Simulation summary

| Crystal | Symmetry | System | Method | Magnetic moment [Bohr magnetons per atom] |
|---|---|---|---|---|
| SnGeO4 | P2/c | - | r2SCAN+rVV10 | 0.0 |
| rock-salt BaSe | Fm-3m | - | HSE06 | 0.0 |
| anti-La2O3-type Mg3Sb2 | - | - | r2SCAN | 0.0 |
| V2Cu3Sb4 | P63/mmc | - | r2SCAN | 0.0 |
| Co3CuAl2 | P4mm | -3% biaxial strain in the (001) plane | optB88-vdW | 0.4 |
| Pu2Ti2O5Te2 | I4/mmm | - | r2SCAN+rVV10 | 0.9 |
| MoNi4Rh | F-43m | - | r2SCAN | 0.3 |
| IrTaO4 | P-42_1m | - | r2SCAN | 0.0 |
| LiPuZrSe4 | Imma | - | r2SCAN+rVV10 | 0.7 |
| Ti4H9 | I4/mmm | - | r2SCAN | 0.0 |
| Fe3Al3Ge4 | Im-3m | - | r2SCAN | 0.0 |
| Cu3Se2 | P-42_1m | - | PBEsol | 0.0 |
| Ti8C3N4 | C2/m | - | r2SCAN | 0.0 |
| red lead (Pb3O4) | - | - | r2SCAN | 0.0 |
| Sr2PtInO6 | P2_1/c | - | r2SCAN | 0.1 |
| UNI | P4/nmm | - | vdW-DF2 | 0.7 |
| InGaS3 | Cmc21 | - | r2SCAN+rVV10 | 0.0 |
| Li2SrBr4 | Pnma | - | r2SCAN | 0.0 |
| Hf2Ni9Al | P4/mmm | - | r2SCAN | 0.0 |
| InAlSi2Se4S2 | C2 | - | r2SCAN+rVV10 | 0.0 |
| NiC4N6 | P4_2/mnm | - | r2SCAN | 0.2 |
| C16H20Br6N6O2Re | P-1 | - | r2SCAN+rVV10 | 0.1 |
| FeAg2CuO4 | P2/m | - | r2SCAN | 0.4 |
| C20H18CoN6O10 | P-1 | - | r2SCAN+rVV10 | 0.1 |